First-principles data

Formula & Symmetry & Theory & Result \\
\hline
tantalum nickel silicide (Ta$_{49}$Ni$_{11}$Si$_{12}$) & P422 & r2SCAN & unit cell volume 1146 Å³; number of atoms in the cell 72 \\
RbAu3Sn4 & P4/mmm & r2SCAN & unit cell volume 208.7 Å³; number of formula units Z 1 \\
intermetallic Pt$_6$ZnGa & Cmmm & PET-OMat-S (machine-learned potential) & volume of the unit cell (Z = 2) 245.7 Å³; volume per atom 15.36 Å³ \\
intermetallic TiNbFe & Imma & HSE06 & volume of the conventional unit cell 181.4 Å³; number of atoms in the cell 12 \\
In$_3$BAs$_3$Sb & Pmm2 & r2SCAN & volume of the conventional unit cell 205.0 Å³; number of formula units Z 1; volume per atom 25.62 Å³ \\
MgIn4As4Se & R3m & r2SCAN & unit cell volume (hexagonal axes) 845.9 Å³; number of formula units Z 3 \\
SnIn$_2$GeP$_4$ & Fmm2 & PET-OMAD-S (machine-learned potential) & cell volume (32 atoms) 756.6 Å³ \\
CdI2-type magnesium bromide & - & r2SCAN+D3(BJ) & unit cell volume (3 atoms) 78.94 Å³ \\